Calculated properties

According to RPBE, LaCo4B (P6/mmm, no. 191) (compare: mixture) has a RPBE equilibrium volume of 13.35 A^3/atom, a ΔEf (RPBE) of -0.184 eV atom⁻¹ and a RPBE max. site moment of 1.71 Bohr magnetons.